First-principles data

cubic InAu3 (space group Fm-3m, cubic); r²SCAN; density of states within about 0.4 eV of the Fermi level 0.273 states/eV per atom